r²SCAN+rVV10 run on La7Bi3N2 (space group I4/mmm) finished: calculated band gap = 0.0 eV
DFT (r2SCAN) run on tetragonal Sn6ScCa (space group P4/mmm, No. 123) finished: interband ε2 (3 eV) = 12, interband ε2 (5 eV) = 5.9
DFT (r2SCAN) run on tetragonal Co4Y3B4N3 (space group I4/mmm, No. 139) finished: absorption of a small sphere in water (400 to 700 nm) = 18 μm²/μm³, absorption of a small sphere in water (700 to 1350 nm) = 5.5 μm²/μm³
DFT (r2SCAN) run on Ti5VZn2 (space group I4/mmm) finished: mean Bader basin volume (Ti) = 14.2 Å³, mean Bader basin volume (V) = 20.7 Å³, mean Bader basin volume (Zn) = 18.6 Å³
DFT (r2SCAN) run on cubic yttrium hexaboride (space group Pm-3m, No. 221), isolated Ga solute atom (remark: it replaces Y; with a chemical potential of -3.23 eV for the replaced atom) finished: heat of solution from its element = 0.66 eV
DFT (r2SCAN) run on monoclinic RhK2F8 (space group C2/m, No. 12) finished: energy above hull = 31 meV/atom, cohesive energy = 3.32 eV/atom, density = 2.83 g/cm³
HSE06 + spin-orbit coupling run on tetragonal zinc silicate (space group I-42m, No. 121), valence-band holes finished: highest power factor over relaxation time (300 K) = 11 ×10¹⁰ W/(m K² s), highest power factor over relaxation time (600 K) = 27 ×10¹⁰ W/(m K² s), highest power factor over relaxation time (900 K) = 39 ×10¹⁰ W/(m K² s)
r²SCAN+rVV10 run on triclinic C13H9CdN5S5 (space group P-1, No. 2) finished: electron density of states mass = 16 m_e, effective density of conduction states at 300 K = 1.5e+21 per cm³, distance to the next conduction band = 0.04 eV, hole mass = 21 m_e, hole mass within layers = 17 m_e, hole density of states mass = 14 m_e
DFT (r2SCAN) run on tetragonal Ag2MgBa2 (space group P4/mbm, No. 127) finished: colour CIELAB (L*) = 78, colour CIELAB (a*) = 9, colour CIELAB (b*) = 6, colour CIELAB (C*) = 11
r²SCAN+rVV10 on a learned potential's paths run on orthorhombic scandium(III) telluride (space group Fddd, No. 70), Sc_i migration, ion charge: 3, path: the easiest that leads in all three directions finished: migration barrier in all three directions = 1.95 eV
DFT (r2SCAN) run on monoclinic Co2MgLa6 (space group C2/m, No. 12) finished: mean Bader charge (La) = 0.60 e, mean Bader charge (Mg) = -0.84 e, mean Bader charge (Co) = -1.37 e
HSE06+BSE run on NaAgC2N2 (space group R-3m) finished: binding energy of the lowest direct exciton = 1.062 eV, energy of the lowest bright exciton = 2.786 eV, refractive index at 589 nm with excitons = 2.160
DFT (r2SCAN) run on orthorhombic InMg5Sr6 (space group Cmmm, No. 65) finished: elastic constant (C11) = 47.4 GPa, elastic constant (C12) = 1.8 GPa, elastic constant (C13) = 17.7 GPa, elastic constant (C22) = 46.1 GPa, elastic constant (C23) = 18.1 GPa, elastic constant (C33) = 31.0 GPa
r²SCAN+rVV10 with HSE06 band edges run on PbTiO3 (100) [Pm-3m] contacted by WSi2 (001) [I4/mmm] (remark: this method failed a lab check: a barrier's change between two metals on one substrate) finished: electron barrier = 0.14 eV, hole barrier = 2.57 eV
DFT (r2SCAN) run on tetragonal Pd7ScSi2 (space group I4/mmm, No. 139) finished: bulk modulus = 170 GPa
DFT (r2SCAN) run on orthorhombic AgRhSr2 (space group Amm2, No. 38) finished: mean Bader basin volume (Sr) = 21.7 Å³, mean Bader basin volume (Rh) = 36.2 Å³, mean Bader basin volume (Ag) = 33.0 Å³
hybrid DFT (HSE06) run on monoclinic U2YCs3Te6 (space group C2/m, No. 12) finished: calculated least direct gap = 1.24 eV
DFT (r2SCAN) run on Hf6CN (space group P-31c) finished: elastic constant (C11) = 250 GPa, elastic constant (C12) = 115 GPa, elastic constant (C13) = 93.1 GPa, elastic constant (C33) = 286 GPa, elastic constant (C44) = 80.1 GPa, elastic constant (C15) = -16.8 GPa
r²SCAN+rVV10 run on Fm-3m LaMg3(100) on I41/a SrWO4(001) finished: shortest distance across = 2.33 Å, interface dipole = -0.41 eV
PBEsol+U run on MnGa2O4 (space group Fd-3m) (remark: without LO-TO splitting) finished: highest zone-center phonon frequency = 682 cm⁻¹
HSEsol run on monoclinic AlGa2As3 (space group C2, No. 5) finished: calculated band gap with spin-orbit coupling = 1.80 eV, energy above competing phases = 3 meV/atom
r²SCAN+rVV10 run on Sr4SbP2 (space group I-42d) finished: resistivity times mean free path along worst axis = 38.5 ×10⁻¹⁶ Ω m²
DFT (PBEsol) run on Ag2SiS3 (space group Cmc21) finished: mean electron effective mass = 0.20 electron masses
DFT (r2SCAN) run on Ca2ZnAs2 (space group Cmc21) (remark: signs depend on the cell's orientation) finished: piezoelectric stress coefficient (e15) = -0.05 C/m², piezoelectric stress coefficient (e24) = -0.34 C/m², piezoelectric stress coefficient (e31) = -0.02 C/m², piezoelectric stress coefficient (e32) = -0.60 C/m², piezoelectric stress coefficient (e33) = 0.86 C/m²
DFT (r2SCAN) run on FePd5Te (space group P4/mmm) finished: states at the Fermi level = 0.54 per eV per atom
hybrid DFT (HSE06) run on CaO2 (space group I4/mmm) (remark: doubtful: two programs disagree under PBEsol) finished: mean distance to the nearest neighbour = 1.801 Å
DFT (r2SCAN) run on orthorhombic AlPdZr (space group Pnma, No. 62) finished: mean Bader charge (Zr) = 1.41 e, mean Bader charge (Pd) = -2.27 e, mean Bader charge (Al) = 0.86 e
DFT (r2SCAN) run on monoclinic Ta6CaC3S6 (space group C2/m, No. 12) finished: field gradient Vzz (Ca) = -2.63 ×10²¹ V/m², field gradient's asymmetry (Ca) = 0.00, quadrupole coupling size (Ca) = 2.60 MHz, highest NQR line (Ca) = 0.557 MHz
DFT (r2SCAN) run on SrRh2SnSb (space group P4/nmm) finished: states at Fermi level with spin-orbit coupling = 0.72 per eV per atom
hybrid DFT (HSE06) run on monoclinic MgCuBiS3 (space group P21/m, No. 11), (100)-oriented surface, S-terminated, with Mg beneath, from the bulk band edges finished: surface ionization energy = 5.2 eV
DFT (r2SCAN) run on trigonal In2Pd3Zr (space group P-3m1, No. 164) finished: width of hyperbolic range = 0.00 eV, mean interband ε2 from 800 to 2500 nm = 34
DFT (r2SCAN) run on KZn4(BO3)3 (space group P2/c), at 300 K finished: median speed (heat carriers) = 1.8 km/s